DFT results

formula & symmetry & functional & remark & result \\
\hline
Hf$_5$FeRu$_4$ & P4/mmm & r2SCAN & - & elastic stiffness constant C$_{11}$ 392 GPa; elastic stiffness constant C$_{12}$ 102 GPa; elastic stiffness constant C$_{13}$ 103 GPa; elastic stiffness constant C$_{33}$ 388 GPa; elastic stiffness constant C$_{44}$ 82.2 GPa; elastic stiffness constant C$_{66}$ 84.3 GPa \\
TaNb$_2$W & P2/m & r2SCAN & - & elastic stiffness constant C$_{11}$ 256 GPa; elastic stiffness constant C$_{12}$ 186 GPa; elastic stiffness constant C$_{13}$ 190 GPa; elastic stiffness constant C$_{22}$ 275 GPa; elastic stiffness constant C$_{23}$ 176 GPa; elastic stiffness constant C$_{33}$ 285 GPa \\
BaSrPt & C2/m & r2SCAN+rVV10 & - & elastic stiffness constant C$_{44}$ 8.7 GPa; elastic stiffness constant C$_{55}$ 7.4 GPa; elastic stiffness constant C$_{66}$ 9.3 GPa; elastic stiffness constant C$_{15}$ 1.4 GPa; elastic stiffness constant C$_{25}$ -3.1 GPa; elastic stiffness constant C$_{35}$ -6.9 GPa \\
MnN$_2$F$_2$ & C2/m & r2SCAN+rVV10 & elastically unstable & elastic stiffness constant C$_{46}$ 1.7 GPa \\
Zr$_4$ON & C2/c & r2SCAN & - & elastic stiffness constant C$_{46}$ 0.3 GPa \\
TaWCr$_2$ & Fm$\bar{3}$m & r2SCAN & - & elastic stiffness constant C$_{11}$ 480 GPa; elastic stiffness constant C$_{12}$ 160 GPa; elastic stiffness constant C$_{44}$ 84.0 GPa \\
Ba$_4$AuO & P2$_1$/m & r2SCAN & - & elastic stiffness constant C$_{44}$ 10.0 GPa; elastic stiffness constant C$_{55}$ 8.9 GPa; elastic stiffness constant C$_{66}$ 10.5 GPa; elastic stiffness constant C$_{15}$ -4.3 GPa; elastic stiffness constant C$_{25}$ 2.8 GPa; elastic stiffness constant C$_{35}$ -3.6 GPa \\
Fe$_4$InSb$_{12}$ & Im$\bar{3}$ & r2SCAN & - & elastic stiffness constant C$_{11}$ 167 GPa; elastic stiffness constant C$_{12}$ 25.7 GPa; elastic stiffness constant C$_{44}$ 42.4 GPa \\
Ba$_2$Ag$_2$HfSe$_5$ & C2/m & r2SCAN+rVV10 & - & elastic stiffness constant C$_{44}$ 36.6 GPa; elastic stiffness constant C$_{55}$ 29.3 GPa; elastic stiffness constant C$_{66}$ 28.5 GPa; elastic stiffness constant C$_{15}$ -4.7 GPa; elastic stiffness constant C$_{25}$ -3.0 GPa; elastic stiffness constant C$_{35}$ 9.7 GPa \\
AgTe$_2$F$_9$ & P$\bar{1}$ & r2SCAN & - & elastic stiffness constant C$_{24}$ 3.5 GPa; elastic stiffness constant C$_{25}$ 0.2 GPa; elastic stiffness constant C$_{26}$ -0.1 GPa; elastic stiffness constant C$_{34}$ 6.4 GPa; elastic stiffness constant C$_{35}$ 2.1 GPa; elastic stiffness constant C$_{36}$ 2.2 GPa \\
La5Sn4 & Pnma & r2SCAN & - & elastic stiffness constant C$_{11}$ 90.2 GPa; elastic stiffness constant C$_{12}$ 21.3 GPa; elastic stiffness constant C$_{13}$ 31.7 GPa; elastic stiffness constant C$_{22}$ 88.6 GPa; elastic stiffness constant C$_{23}$ 27.6 GPa; elastic stiffness constant C$_{33}$ 96.5 GPa \\
SrCu(CO$_3$)$_2$ & P$\bar{1}$ & r2SCAN & - & elastic stiffness constant C$_{24}$ 22.3 GPa; elastic stiffness constant C$_{25}$ 16.7 GPa; elastic stiffness constant C$_{26}$ 14.6 GPa; elastic stiffness constant C$_{34}$ 18.4 GPa; elastic stiffness constant C$_{35}$ 9.6 GPa; elastic stiffness constant C$_{36}$ 6.3 GPa \\
OsSbSe & P2$_1$/c & r2SCAN & - & elastic stiffness constant C$_{46}$ -24.5 GPa \\
Y6SnP3S2 & C2/m & r2SCAN & - & elastic stiffness constant C$_{44}$ 82.4 GPa; elastic stiffness constant C$_{55}$ 49.4 GPa; elastic stiffness constant C$_{66}$ 43.0 GPa; elastic stiffness constant C$_{15}$ 19.0 GPa; elastic stiffness constant C$_{25}$ -11.0 GPa; elastic stiffness constant C$_{35}$ -5.7 GPa \\
AlSiAsS & P3m1 & r2SCAN+rVV10 & - & elastic stiffness constant C$_{11}$ 135 GPa; elastic stiffness constant C$_{12}$ 31.0 GPa; elastic stiffness constant C$_{13}$ 10.8 GPa; elastic stiffness constant C$_{33}$ 27.9 GPa; elastic stiffness constant C$_{44}$ 7.2 GPa; elastic stiffness constant C$_{14}$ -4.4 GPa \\
SrPtSi$_2$ & Cmcm & r2SCAN & - & elastic stiffness constant C$_{11}$ 149 GPa; elastic stiffness constant C$_{12}$ 57.5 GPa; elastic stiffness constant C$_{13}$ 61.0 GPa; elastic stiffness constant C$_{22}$ 174 GPa; elastic stiffness constant C$_{23}$ 92.0 GPa; elastic stiffness constant C$_{33}$ 152 GPa \\
CuIrSiS$_4$ & Imma & r2SCAN & - & elastic stiffness constant C$_{44}$ 84.0 GPa; elastic stiffness constant C$_{55}$ 82.0 GPa; elastic stiffness constant C$_{66}$ 53.4 GPa \\
Cu$_2$BeSiS$_4$ & I$\bar{4}$2m & r2SCAN & - & elastic stiffness constant C$_{11}$ 133 GPa; elastic stiffness constant C$_{12}$ 74.4 GPa; elastic stiffness constant C$_{13}$ 73.9 GPa; elastic stiffness constant C$_{33}$ 136 GPa; elastic stiffness constant C$_{44}$ 59.9 GPa; elastic stiffness constant C$_{66}$ 60.4 GPa \\
GeAs$_2$Se$_4$ & R$\bar{3}$m & r2SCAN+rVV10 & - & elastic stiffness constant C$_{11}$ 117 GPa; elastic stiffness constant C$_{12}$ 31.6 GPa; elastic stiffness constant C$_{13}$ 22.8 GPa; elastic stiffness constant C$_{33}$ 47.5 GPa; elastic stiffness constant C$_{44}$ 25.0 GPa; elastic stiffness constant C$_{14}$ 10.3 GPa \\
hexagonal Laves phase MgIr$_2$ & - & r2SCAN & - & elastic stiffness constant C$_{11}$ 347 GPa; elastic stiffness constant C$_{12}$ 173 GPa; elastic stiffness constant C$_{13}$ 141 GPa; elastic stiffness constant C$_{33}$ 350 GPa; elastic stiffness constant C$_{44}$ 35.9 GPa \\
SrPbHgO$_2$Cl$_2$ & Cm & r2SCAN & - & elastic stiffness constant C$_{46}$ -2.1 GPa \\
Rb$_2$W$_2$O$_7$ & P2$_1$/c & r2SCAN & - & elastic stiffness constant C$_{46}$ -0.8 GPa \\
BaCu$_2$In & R$\bar{3}$m & r2SCAN & - & elastic stiffness constant C$_{11}$ 108 GPa; elastic stiffness constant C$_{12}$ 51.8 GPa; elastic stiffness constant C$_{13}$ 17.4 GPa; elastic stiffness constant C$_{33}$ 73.4 GPa; elastic stiffness constant C$_{44}$ 10.3 GPa; elastic stiffness constant C$_{14}$ -1.6 GPa \\
LaPt & Pnma & r2SCAN & - & elastic stiffness constant C$_{44}$ 33.5 GPa; elastic stiffness constant C$_{55}$ 20.8 GPa; elastic stiffness constant C$_{66}$ 27.0 GPa \\